According to MACE-MPA-0 (machine-learned potential), Sn(Ta) in Mg2TaN3 (C2/m) (1 in 6) has an energy of substitution of 4.8 eV.
At the DFT (PBEsol) level, Ag substituting for In in chalcopyrite CuInS2 (I-42d) (1 in 8) shows an energy of substitution of 1.5 eV.
According to DFT-LDA, As(S) (site 2 of 2) in Tl3BS3 (P21/m) (1 in 12) (remark: doubtful: it includes the strain energy of another functional's geometry) has an energy of substitution of 2.4 eV.
According to vdW-DF2, Sb(Te) (site 5 of 5) in Zn8Se3Te5 (P3m1) (1 in 15) (remark: doubtful: it includes the strain energy of another functional's geometry) has an energy of substitution of 1.3 eV.
At the MACE-MPA-0 (machine-learned potential) level, Ge(P) (site 2 of 2) in BaH2SiP4O14 (P-1) (1 in 8) shows an energy of substitution of 3.4 eV.
According to r2SCAN+rVV10, W(Cd) in chalcopyrite cadmium tin diarsenide (I-42d) (1 in 8) (remark: doubtful: it includes the strain energy of another functional's geometry) has an energy of substitution of 3.0 eV.
At the r2SCAN meta-GGA level, Ni substituting for Ir in IrIn6 (P4/mmm) (1 in 4) shows an energy of substitution of 0.4 eV.
At the r2SCAN+rVV10 level, Zr(Hf) in tetragonal strontium hafnium oxide (1 in 8) shows an energy of substitution of 0.3 eV.
According to MACE-MPA-0 (machine-learned potential), Cu(Ag) in CuAl2-type AgIn2 (1 in 8) has an energy of substitution of 0.2 eV.
According to HSE06 hybrid DFT, Cu(Ni) in V2NiSi2 (C2/m) (1 in 6) has an energy of substitution of 1.3 eV.
According to HSE06 hybrid DFT, N(O) (site 1 of 3) in GeGa2O4 (Ama2) (1 in 24) has an energy of substitution of 4.6 eV.
At the DFT (PBEsol) level, Br(S) (5-fold site) in Mn2SnS4 (Cmmm) (1 in 16) shows an energy of substitution of 0.0 eV.
At the r2SCAN meta-GGA level, Ga(Zn) in Mg2ZnS2Se (Cmc21) (1 in 8) shows an energy of substitution of 1.7 eV.
At the SOGGA level, Pb(Ge) (site 1 of 3) in La2Cu3GaGe4 (P-4m2) (1 in 16) (remark: doubtful: it includes the strain energy of another functional's geometry) shows an energy of substitution of 1.2 eV.
According to r2SCAN meta-GGA, Se(Sb) (site 1 of 5) in InGa5AsSb5 (P3m1) (1 in 20) (remark: doubtful) has an energy of substitution of -0.1 eV.
According to r2SCAN meta-GGA, N substituting for B (next to 4 Ru) in Ca2Ru3CoB4 (P-4m2) (1 in 16) has an energy of substitution of 0.5 eV.